DFT results

Within r²SCAN, Sr5GdYAl(BNO2)(BO3)5 (space group P1) (remark: the magnetic order is undecided) is found to have a net moment of 7.00 μB per formula unit.

Within PBEsol, Fe4LiNa3Se8 (space group P1) is found to have a net magnetic moment per formula unit of 0.00 μB.

Mn3HgSe3Te (space group P3m1) was studied in PBEsol (remark: not the ground state), where its total magnetic moment equals 14.92 μB/formula unit.

Within r²SCAN+rVV10, Ga2SeS (space group R3m) is found to have a magnetic moment of 0.00 μB/formula unit.